Ga2Sc2Y2O (I4/mmm) by r2SCAN meta-GGA (remark: metallic, and in good metals electrons carry most of the heat) → Pugh ratio (K/G) 1.37, longitudinal speed of sound 5.89 km s⁻¹, transverse wave speed c_T 3.58 km s⁻¹, average elastic wave velocity v_m 3.96 km s⁻¹, Θ_D 432 K, minimum phonon thermal conductivity 0.98 W m-1 K-1
Ga2Au2ZrSc (P-6m2) by r2SCAN meta-GGA (remark: metallic, and in good metals electrons carry most of the heat) → Pugh ratio (K/G) 2.15, longitudinal speed of sound 4.41 km s⁻¹, transverse wave speed c_T 2.36 km s⁻¹, average elastic wave velocity v_m 2.64 km s⁻¹, Θ_D 297 K, minimum phonon thermal conductivity 0.73 W m-1 K-1
Ga8Cu3Mo2 (I-43d) by r2SCAN meta-GGA (remark: metallic, and in good metals electrons carry most of the heat) → Pugh ratio (K/G) 1.93, longitudinal speed of sound 5.16 km s⁻¹, transverse wave speed c_T 2.86 km s⁻¹, average elastic wave velocity v_m 3.18 km s⁻¹, Θ_D 375 K, minimum phonon thermal conductivity 0.94 W m-1 K-1
FeAg7F12 (R-3) by r²SCAN+U (remark: metallic, and in good metals electrons carry most of the heat) → Pugh ratio (K/G) 5.51, longitudinal speed of sound 3.54 km s⁻¹, transverse wave speed c_T 1.35 km s⁻¹, average elastic wave velocity v_m 1.54 km s⁻¹, Θ_D 188 K, minimum phonon thermal conductivity 0.59 W m-1 K-1
SnScAuTe3 (P2_1/m) by r²SCAN+rVV10 → Pugh ratio (K/G) 2.69, longitudinal speed of sound 2.62 km s⁻¹, transverse wave speed c_T 1.31 km s⁻¹, average elastic wave velocity v_m 1.46 km s⁻¹, Θ_D 144 K, minimum phonon thermal conductivity 0.32 W m-1 K-1
HgCu2GeSeS3 (Cm) by r2SCAN meta-GGA → Pugh ratio (K/G) 2.63, longitudinal speed of sound 4.36 km s⁻¹, transverse wave speed c_T 2.19 km s⁻¹, average elastic wave velocity v_m 2.45 km s⁻¹, Θ_D 266 K, minimum phonon thermal conductivity 0.65 W m-1 K-1
InAgMgLa (F-43m) by r2SCAN meta-GGA (remark: metallic, and in good metals electrons carry most of the heat) → Pugh ratio (K/G) 2.80, longitudinal speed of sound 3.62 km s⁻¹, transverse wave speed c_T 1.78 km s⁻¹, average elastic wave velocity v_m 2.00 km s⁻¹, Θ_D 204 K, minimum phonon thermal conductivity 0.47 W m-1 K-1
MnCa2As2 (Ibam) by r2SCAN meta-GGA → Pugh ratio (K/G) 2.00, longitudinal speed of sound 4.79 km s⁻¹, transverse wave speed c_T 2.62 km s⁻¹, average elastic wave velocity v_m 2.93 km s⁻¹, Θ_D 302 K, minimum phonon thermal conductivity 0.67 W m-1 K-1
RhSb2 (P2_1/c) by r2SCAN meta-GGA → Pugh ratio (K/G) 1.67, longitudinal speed of sound 4.87 km s⁻¹, transverse wave speed c_T 2.81 km s⁻¹, average elastic wave velocity v_m 3.12 km s⁻¹, Θ_D 331 K, minimum phonon thermal conductivity 0.74 W m-1 K-1
Ir4Sr2GeAs3 (P-4m2) by r2SCAN meta-GGA (remark: metallic, and in good metals electrons carry most of the heat) → Pugh ratio (K/G) 2.40, longitudinal speed of sound 4.46 km s⁻¹, transverse wave speed c_T 2.31 km s⁻¹, average elastic wave velocity v_m 2.59 km s⁻¹, Θ_D 290 K, minimum phonon thermal conductivity 0.72 W m-1 K-1
Zr2Fe2Ni5 (C2/m) by r2SCAN meta-GGA (remark: metallic, and in good metals electrons carry most of the heat) → Pugh ratio (K/G) 2.60, longitudinal speed of sound 5.67 km s⁻¹, transverse wave speed c_T 2.86 km s⁻¹, average elastic wave velocity v_m 3.20 km s⁻¹, Θ_D 404 K, minimum phonon thermal conductivity 1.1 W m-1 K-1
Sr2PbO4 (Pbam) by r2SCAN meta-GGA → Pugh ratio (K/G) 2.10, longitudinal speed of sound 5.02 km s⁻¹, transverse wave speed c_T 2.71 km s⁻¹, average elastic wave velocity v_m 3.02 km s⁻¹, Θ_D 359 K, minimum phonon thermal conductivity 0.93 W m-1 K-1
MnScAlS4 (Imma) by r2SCAN meta-GGA → Pugh ratio (K/G) 2.19, longitudinal speed of sound 6.73 km s⁻¹, transverse wave speed c_T 3.58 km s⁻¹, average elastic wave velocity v_m 4.00 km s⁻¹, Θ_D 440 K, minimum phonon thermal conductivity 1.1 W m-1 K-1
NaH6TeO6F (R3) by r²SCAN+rVV10 → Pugh ratio (K/G) 1.95, longitudinal speed of sound 4.62 km s⁻¹, transverse wave speed c_T 2.55 km s⁻¹, average elastic wave velocity v_m 2.84 km s⁻¹, Θ_D 406 K, minimum phonon thermal conductivity 1.2 W m-1 K-1
Rh14FeMg (P4/mmm) by r2SCAN meta-GGA (remark: metallic, and in good metals electrons carry most of the heat) → Pugh ratio (K/G) 1.85, longitudinal speed of sound 6.10 km s⁻¹, transverse wave speed c_T 3.42 km s⁻¹, average elastic wave velocity v_m 3.80 km s⁻¹, Θ_D 472 K, minimum phonon thermal conductivity 1.3 W m-1 K-1
PdNi2B (Cmcm) by r2SCAN meta-GGA (remark: metallic, and in good metals electrons carry most of the heat) → Pugh ratio (K/G) 3.67, longitudinal speed of sound 5.71 km s⁻¹, transverse wave speed c_T 2.55 km s⁻¹, average elastic wave velocity v_m 2.88 km s⁻¹, Θ_D 395 K, minimum phonon thermal conductivity 1.3 W m-1 K-1